Compound  Symmetry  Method  Vibrational entropy S_vib at T = 50 K [J/(mol K)]  Vibrational entropy S_vib at T = 100 K [J/(mol K)]  Vibrational entropy S_vib at T = 200 K [J/(mol K)]  Vibrational entropy S_vib at T = 298 K [J/(mol K)]  Vibrational entropy S_vib at T = 600 K [J/(mol K)]  Vibrational entropy S_vib at T = 1000 K [J/(mol K)]
HfTiO4  P2/c  DFT-r2SCAN  5.4  22.2  64.2  103.2  191.4  263.4
kesterite ZnAg2SiSe4  -  DFT-r2SCAN  62.4  137.6  246.4  318.4  452.8  553.6
InTlS2-III  -  DFT-r2SCAN  34.4  72.8  128.8  165.6  233.6  284.0
Ta2Nd2O7Cl2  C2/m, #12  DFT-r2SCAN  20  77  195  291  491  651
In4HgTe3  P2/c, #13  r2SCAN+rVV10  99.2  210.4  340.8  418.4  557.6  659.2
C4H10CdCl4F6N2  C2/c, #15  r2SCAN+rVV10  84  194  362  486  764  1023
MnBiCa2O6  Cmc21, #36  r2SCAN+U  19  62  152  224  376  498
VLiK2O4  C2/m, #12  DFT-r2SCAN  18.4  60.0  134.4  192.0  312.0  409.6
Ho2O2(SO4)  C2/c  DFT-r2SCAN  12.6  45.9  113.4  170.1  295.2  400.5
Sr4OBr6  P63mc, #186  r2SCAN+rVV10  77  198  360  463  650  790
Sr2BN2F  Pnma  DFT-r2SCAN  12.0  42.0  99.6  143.4  231.6  303.0
AlPtPr  Pnma, #62  DFT-r2SCAN  17.4  46.2  88.2  115.8  166.8  204.9